[r2SCAN+U] NiCo(PO4)2 [P21/m]: energy above hull = 103 meV/atom, density = 3.95 g/cm³
[r2SCAN+rVV10] In2SnSe3 [P21/m]: energy above hull = 121 meV/atom, cohesive energy = 3.28 eV/atom, density = 5.66 g/cm³, formation energy with spin-orbit coupling = -0.470 eV/atom
[r2SCAN+rVV10] C10H20O2 [#4]: energy above hull = 76 meV/atom, cohesive energy = 4.33 eV/atom, density = 1.19 g/cm³
[r2SCAN+rVV10] F3GaH3N [#39]: energy above hull = 0.0 meV/atom, cohesive energy = 3.93 eV/atom, density = 3.40 g/cm³
[DFT-r2SCAN] cesium rubidium plutonium oxide (Cs4RbPu3O12) [#139]: energy above hull = 10 meV/atom, cohesive energy = 4.80 eV/atom, density = 7.09 g/cm³, formation energy with spin-orbit coupling = -2.502 eV/atom
[DFT-r2SCAN] lead zinc fluoride (PbZnF6) [#148]: energy above hull = 0.0 meV/atom, cohesive energy = 3.49 eV/atom, density = 5.80 g/cm³, formation energy with spin-orbit coupling = -2.252 eV/atom
[r2SCAN+rVV10] Gd5C2Cl9 [P21/c]: energy above hull = 6 meV/atom, cohesive energy = 5.24 eV/atom, density = 4.61 g/cm³
[DFT-r2SCAN] Na2CaHf3O8 [R3m]: energy above hull = 92 meV/atom, cohesive energy = 6.54 eV/atom, density = 6.35 g/cm³, formation energy with spin-orbit coupling = -3.246 eV/atom